Calculated properties

rutile SnO2, biaxially strained by +0.75% in the (100) plane; r²SCAN; energy difference ΔE with respect to the unstrained lattice: 1.218 meV atom⁻¹; ⟨σ_∥⟩ (tension positive): 2.147 GPa
Cu2FeSe4 in Imma; r²SCAN; 3d-projected electron count per Cu site in the occupied bands: 9.6; centre of gravity of the occupied Cu 3d states with respect to the Fermi energy: -2.90 eV; 3d-projected electron count per Fe site in the occupied bands: 6.3; centre of gravity of the occupied Fe 3d states with respect to the Fermi energy: -3.94 eV; 4p-projected electron count per Se site in the occupied bands: 4.6; centre of gravity of the occupied Se 4p states with respect to the Fermi energy: -3.35 eV
monoclinic Na2In2Se3S in C2; r2SCAN+rVV10; density-of-states mass of conduction electrons: 0.25 m₀; effective density of states at the conduction band edge at 300 K: 3.1e+18 cm⁻³; energy separation to the next conduction band: 1.56 eV; effective hole mass: 0.79 m₀; valence band DOS mass: 0.83 m₀; 300 K effective density of valence-band states N_V: 1.9e+19 cm⁻³
hexagonal GdPdSn in P-62m; r²SCAN; B_0: 100 GPa
tetragonal Tc2Al in I4/mmm; r²SCAN; stiffness matrix element C11: 392 GPa; stiffness matrix element C12: 160 GPa; stiffness matrix element C13: 197 GPa; stiffness matrix element C33: 313 GPa; stiffness matrix element C44: 176 GPa; stiffness matrix element C66: 186 GPa
GaSnF5 in C2/c, holes; r2SCAN + spin-orbit coupling; S at carrier concentration 1e+18 cm⁻³ and T = 900 K: 828 μV/K; S at carrier concentration 1e+19 cm⁻³ and T = 900 K: 630 μV/K; S at carrier concentration 1e+20 cm⁻³ and T = 900 K: 431 μV/K; S at carrier concentration 1e+21 cm⁻³ and T = 900 K: 230 μV/K
tetragonal Co2(AsO4)Cl in P4/nmm; r²SCAN; ΔE_f: -1.22 eV atom⁻¹
cubic Sc3TiN4 in Pm-3m; r²SCAN; average volume per atom: 10.8 A^3/atom